Computed values

formula; space group; system; experimental value; theory; remark; result
Cu2In2SeS3; C2; missing copper atom (VCu); -; r2SCAN with HSE06 band edges; -; "acceptor ionization energy (-/0) 0.05 eV; (-/0) CTL below the CBM 1.04 eV"
Ag2As2O7; C2/c; -; -; r²SCAN; -; net spin moment 0.00 μ_B/atom
elemental manganese; Fm-3m; -; "Mn (complex cubic, I-43m): Young's modulus = 191 GPa (polycrystal); Mn (α, complex cubic, I-43m): shear modulus = 77.6 GPa"; r²SCAN; -; "electronic DOS in a window of about ±0.4 eV centered on the Fermi energy 1.355 states/eV per atom; Hill shear modulus 133.3 GPa; polycrystalline Young's modulus (Hill) 349.6 GPa; second-order elastic constant C11 409.5 GPa; second-order elastic constant C12 257.8 GPa; second-order elastic constant C44 194.5 GPa"
Sn2GeTe3; Immm; -; -; r2SCAN+rVV10; has imaginary modes; frequency of the most unstable phonon mode -85 cm⁻¹
Ca2Cu2Sn; Immm; -; -; r²SCAN; -; "C_abs/V of a small sphere in water (400–700 nm) 23 μm²/μm³; C_abs/V of a small sphere in water (700–1350 nm) 3.7 μm²/μm³"
Cs2SiB4O9; C2; -; -; r2SCAN shifted to the HSE06 gap; -; "photon energy at which the direct absorption coefficient reaches 1 μm⁻¹ 7.40 eV; calculated absorption threshold measured from the band-gap energy 0.96 eV; photon energy at which the direct absorption coefficient reaches 10 μm⁻¹ 8.51 eV; α_direct at λ = 589 nm 0.00 per μm; ideal solar conversion efficiency of a 0.5 micron thick PV cell without phonon-assisted absorption 0.0 %"
alpha-platinic oxide; P63mc; -; -; r2SCAN+rVV10 shifted to the HSE06 gap; -; "photon energy at which the direct absorption coefficient reaches 1 μm⁻¹ 3.66 eV; calculated absorption threshold measured from the band-gap energy 0.61 eV; photon energy at which the direct absorption coefficient reaches 10 μm⁻¹ 3.83 eV; α_direct at λ = 589 nm 0.00 per μm; ideal solar conversion efficiency of a 0.5 micron thick PV cell without phonon-assisted absorption 0.6 %"
pyrochlore manganese pyroantimonate; -; -; -; r2SCAN+U; -; bulk modulus B0 174 GPa
Zr2TiNb; P4/mmm; -; -; r²SCAN; -; net spin moment 0.00 μ_B/atom
Y4C7; P21/c; Al on C's site, site 2a at 0 0 0, in the growth that favours it most; -; r2SCAN with HSE06 band edges; further charges may be stable; formation energy (EF = Eg/2) 2.48 eV
NiMnSe2; P-3m1; -; -; r2SCAN shifted to the HSE06 gap; -; "refractive index perpendicular to the c axis at 589 nm 4.16; c-axis refractive index at 589 nm 4.33"
Cu3SbSe4; P-43m; substitutional iodine on the selenium site (ISe), 1 out of 16; -; r²SCAN; -; "cell length a 5.701 Å; mean dopant-site bond length (CN = 4) 2.780 Å; atomic volume change ΔΩ/Ω0 2.290 %"
RbTlSn2Br6; C2/c; 119Sn Mössbauer spectrum; -; r2SCAN+rVV10; -; "δIS (Sn, rel. to CaSnO3 or SnO2) 3.51 mm/s; Mössbauer quadrupole splitting of tin 1.14 mm/s; main component Vzz of the EFG tensor at Sn -13.8 ×10²¹ V/m²; tin electric field gradient (EFG) asymmetry parameter 0.15"
Y3Mg2Ga; P-3m1; -; -; r²SCAN; -; DOS at EF 0.81 per eV per atom
YPdPtAu; Pmmm; -; -; r²SCAN; -; "yttrium 4d density of states at the Fermi energy per eV per yttrium atom 0.090; palladium 4d density of states at the Fermi energy per eV per palladium atom 0.14; platinum 5d density of states at the Fermi energy per eV per platinum atom 0.052; gold 5d density of states at the Fermi energy per eV per gold atom 0.026"
La2Rh4CuSb3; P-4m2; -; -; r²SCAN; -; bulk modulus B0 129 GPa
L12 Fe3Ga; Pm-3m; -1.5% strain applied along the [111] axis; unstrained Fe3Ga (Fm-3m): ordered moment = 2.18 μB (for Fe, 298 K, site D); r²SCAN; -; "electronic DOS in a window of about ±0.2 eV centered on the Fermi energy 0.387 states/eV per atom; mean magnitude of the group velocity on the Fermi surface 3.590 10⁵ m/s; spin polarisation near the Fermi level -43.22 %; highest spin moment of any atom 2.567 μB; strain energy 2.664 meV/atom; uniaxial stress σ (positive in tension) -4.929 GPa"
HfNiPd; Amm2; -; -; r²SCAN; -; DOS at EF 0.43 per eV per atom
WRh; P4/nmm; -; -; PET-OMAD-S (machine-learned potential); -; "second-order elastic constant C44 123.2 GPa; VRH Poisson's ratio 0.365; longitudinal sound speed in the polycrystalline material 4.976 km/s; S-wave velocity of the polycrystalline material 2.292 km/s; elastic Debye temperature θD 314.4 K"
Ba3YSb3; C2/c; -; -; r2SCAN and r2SCAN+rVV10; -; maximum polar LO phonon wavenumber 178 cm⁻¹
YZnPO; R-3m; -; -; PBEsol; -; calculated band gap 1.20 eV
Na2SeO3; P21/c; -; density = 3.4 g/cm³ (monoclinic); r²SCAN; -; "G 22.6 GPa; Young's modulus 56.5 GPa; Poisson's ratio σ 0.25; theoretical density 3.49 g/cm³; bulk modulus B 36.4 GPa; A^U 0.32"
Ac(OH)2Cl; Pnma; -; -; r²SCAN; -; "effective electron mass in the b direction 0.38 m₀; me* along c 0.42 m₀; effective electron mass in the a direction 0.45 m₀"
Cu2MnGeS4; I-42m; -; -; r²SCAN; -; "Cu c-axis RMS displacement at 298 K 0.128 Å; rms thermal displacement of Cu atoms normal to the c axis at 298 K 0.124 Å; Mn c-axis RMS displacement at 298 K 0.124 Å; rms thermal displacement of Mn atoms normal to the c axis at 298 K 0.106 Å; Ge c-axis RMS displacement at 298 K 0.087 Å; rms thermal displacement of Ge atoms normal to the c axis at 298 K 0.089 Å"